We ran r²SCAN on Fe6AlSnC2 (space group Fm-3m) and found that its conventional cell volume is 453.8 Å³, its number of atoms in the cell is 40 and its volume per atom is 11.35 Å³.
We ran HSEsol on In4GeSe8 (space group R3m) and found that its unit cell volume (hexagonal axes) is 1004 Å³ and its number of formula units Z is 3.
When IrNiSi2 (space group Pmn21) is calculated with SevenNet-0 (machine-learned potential) (remark: doubtful: it relaxed to a cell whose proportions differ from the given one's by over 8%), the cell volume V (Z = 2) is 107.2 Å³.
We ran HSE06+D3 on Ba3MgCd5As6 (space group Pnma) and found that its unit cell volume is 1536 Å³ and its number of formula units Z is 4.
We ran HSE12 on Zr3SiO (space group Cmcm) and found that its unit cell volume (20 atoms) is 325.6 Å³ and its volume per atom is 16.28 Å³.
When CuNbO3 (space group R3c) is calculated with HSEsol, the unit cell volume (hexagonal axes) is 324.0 Å³, the number of formula units Z is 6 and the volume per atom is 10.80 Å³.
We ran r²SCAN on ScAuTe2 (space group R-3m) and found that its unit cell volume (hexagonal axes) is 317.1 Å³ and its number of formula units Z is 3.
When LiRhSi2 (space group P4/nmm) is calculated with HSE06, the cell volume (Z = 2) is 114.5 Å³.
We ran r²SCAN on CaSnTeO6 (space group P312) and found that its cell volume (Z = 1) is 121.0 Å³ and its volume per atom is 13.44 Å³.
When AuCl (space group P63mc) is calculated with PBE (remark: doubtful: it relaxed to a cell whose proportions differ from the given one's by over 8%), the cell volume is 98.29 Å³, the number of formula units Z is 2 and the volume per atom is 24.57 Å³.
We ran MACE-MPA-0 (machine-learned potential) on chalcopyrite InGaP2 and found that its unit cell volume is 379.4 Å³ and its number of formula units Z is 4.
We ran LDA on La3SnO (space group Pm-3m) and found that its volume of the unit cell is 123.8 Å³ and its number of atoms in the cell is 5.
When ScZr2NbC4 (space group Cmmm) is calculated with r²SCAN, the unit cell volume is 199.1 Å³ and the number of formula units Z is 2.
We ran LDA+U on CsMgZnBO3Br2 (space group R3) and found that its unit-cell volume (hexagonal axes, 27 atoms) is 633.0 Å³.
We ran PBEsol on Ba2PdPH (space group P2_1/m) and found that its volume of the conventional unit cell is 245.2 Å³ and its number of formula units Z is 2.
We ran r²SCAN on Rb2ThMo3O12 (space group C2/c) and found that its unit-cell volume (72 atoms) is 1190 Å³ and its volume per atom is 16.53 Å³.
We ran PBEsol on perovskite-type rubidium niobate (space group Amm2) and found that its unit cell volume is 134.6 Å³, its number of formula units Z is 2 and its volume per atom is 13.46 Å³.
We ran PBE on HfTa5Ti4Si6 (space group Amm2) and found that its unit-cell volume is 505.1 Å³ and its number of formula units Z is 2.
We ran PET-OMat-S (machine-learned potential) on HfSnO4 (space group Pmmm) and found that its cell volume is 152.1 Å³ and its number of atoms in the cell is 12.
We ran r2SCAN+SOC on YLuCu2C2 (space group Fmmm) and found that its cell volume (Z = 8) is 732.6 Å³.
When Zn4In8Se15S (space group P1) is calculated with r²SCAN, the volume of the conventional unit cell is 763.6 Å³ and the number of formula units Z is 1.
When BaPdIn (space group C2/m) is calculated with PET-OMat-S (machine-learned potential), the volume of the unit cell is 366.3 Å³ and the number of atoms in the cell is 12.
We ran r2SCAN+SOC on TaNbWZn (space group I4/mmm) and found that its conventional cell volume is 262.8 Å³, its number of formula units Z is 4 and its volume per atom is 16.43 Å³.
We ran r²SCAN on Zr2RhCo (space group R-3m) and found that its volume of the conventional unit cell (hexagonal axes, 12 atoms) is 206.3 Å³ and its volume per atom is 17.19 Å³.